Computed values

SrHfSi2O7 [P21/c] by r2SCAN shifted to the HSE06 gap => long-wavelength refractive index 1.71, high-frequency dielectric constant 2.92, real part of the complex refractive index at 589 nm 1.72, birefringence in the long-wavelength limit 0.008, 589 nm birefringence 0.008, constringence 61